compound  symmetry  functional  total magnetic moment per atom [μB per atom]
PtGa2  P4/n  r2SCAN  0.00